At the DFT (r2SCAN) level, the Y-Ru-Zn compound Y2RuZn2 (Immm) shows a field gradient Vzz (Y) of -2.14 ×10²¹ V/m², a field gradient's asymmetry (Y) of 0.47, a field gradient Vzz (Ru) of -12.5 ×10²¹ V/m², a field gradient's asymmetry (Ru) of 0.40, a quadrupole coupling size (Ru) of 139 MHz and a highest NQR line (Ru) of 40.5 MHz.
According to DFT (r2SCAN), Fe2IrPt6 (Fmmm) has a field gradient Vzz (Fe) of 0.86 ×10²¹ V/m² and a field gradient's asymmetry (Fe) of 0.78.
According to DFT (r2SCAN), francium potassium fluoride (Fr4KF5) (I4/m) has a field gradient Vzz (Fr) of 12.2 ×10²¹ V/m², a field gradient's asymmetry (Fr) of 0.50, a field gradient Vzz (K) of 2.41 ×10²¹ V/m², a field gradient's asymmetry (K) of 0.00, a quadrupole coupling size (K) of 3.51 MHz and a highest NQR line (K) of 1.76 MHz.
At the r2SCAN+U level, lithium tantalum vanadium oxide (Li4TaVO6) (C2) shows a field gradient Vzz (Ta) of 6.74 ×10²¹ V/m², a field gradient's asymmetry (Ta) of 0.22, a quadrupole coupling size (Ta) of 516 MHz, a highest NQR line (Ta) of 110 MHz, a field gradient Vzz (V) of -7.66 ×10²¹ V/m² and a field gradient's asymmetry (V) of 0.08.
According to r2SCAN+rVV10, the Ba-Rh-Pd-Bi compound BaRhPdBi2 (P21/m) has a field gradient Vzz (Pd) of 3.99 ×10²¹ V/m², a field gradient's asymmetry (Pd) of 0.55, a quadrupole coupling size (Pd) of 63.7 MHz and a highest NQR line (Pd) of 18.1 MHz.
At the r2SCAN+rVV10 level, vanadium tungsten telluride (V2WTe6) (C2/m) shows a field gradient Vzz (V) of -4.30 ×10²¹ V/m², a field gradient's asymmetry (V) of 0.40, a quadrupole coupling size (V) of 5.41 MHz, a highest NQR line (V) of 1.14 MHz, a field gradient Vzz (W) of -20.8 ×10²¹ V/m² and a field gradient's asymmetry (W) of 0.61.
At the DFT (r2SCAN) level, Sc3Pt2CuIn3 (P-62m) shows a field gradient Vzz (Sc) of 2.98 ×10²¹ V/m², a field gradient's asymmetry (Sc) of 0.15, a quadrupole coupling size (Sc) of 15.8 MHz, a highest NQR line (Sc) of 3.39 MHz, a field gradient Vzz (Cu) of 3.85 ×10²¹ V/m² and a field gradient's asymmetry (Cu) of 0.00.
According to DFT (r2SCAN), magnesium platinum germanide (MgPtGe2) (Cmcm) has a field gradient Vzz (Mg) of 2.32 ×10²¹ V/m², a field gradient's asymmetry (Mg) of 0.98, a quadrupole coupling size (Mg) of 11.1 MHz, a highest NQR line (Mg) of 2.96 MHz, a field gradient Vzz (Ge) of 4.99 ×10²¹ V/m² and a field gradient's asymmetry (Ge) of 0.12.